Computed values

crystal, symmetry, method, result
InSb2O4Br, "P4/mmm, No. 123", r2SCANh, volume of the unit cell 125.5 Å³; number of formula units Z 1
Li2AgGe, "R-3m, No. 166", DFT (PBE), "volume of the unit cell (hexagonal axes, Z = 12) 749.1 Å³"
K2LiBi, P6/mmm, r2SCAN meta-GGA, volume of the unit cell (4 atoms) 187.0 Å³
Bi2Fe2Al2O9, Pbam, r2SCAN+U, volume of the unit cell 389.7 Å³; number of formula units Z 2